Calculated properties

Within DFT (r2SCAN), CrRu5Si4 [P4/mmm] (remark: not the ground state) is found to have a magnetic moment of 2.54 μB per formula unit.

half-Heusler MnPtSn [F-43m, cubic] was studied in DFT (PBEsol), where its total spin moment per formula unit equals 3.58 μB.